- RbMnP2S7 (space group C2): r²SCAN+rVV10 DOS(EF) 0.096 per eV per atom